DFT results

According to PBEsol+DMFT at 600 K with a fixed double counting, paramagnetic, CoPdGa intermetallic [Pnma, No. 62] (double counting: fixed, bands: pbesol, kelvin: 600) has a paramagnet's gap by DMFT of 0.0 eV, a mass enhancement by DMFT of 2.30, an electronic heat capacity coefficient γ by DMFT, per formula unit of 18.1 mJ/(mol K²), a paramagnet's largest lasting local moment along one axis by DMFT of 0.77 μB and a largest instantaneous local moment along one axis by DMFT of 1.57 μB.